Computed values

With MACE-MPA-0+D3(BJ) (machine-learned potential), we obtain for SnGe (space group P3m1) (+1.5% biaxial strain in the (11-20) plane, other dimensions held) a wavenumber of the lowest-lying optical phonon at the Brillouin zone centre (negative if imaginary) of 34.47 cm⁻¹.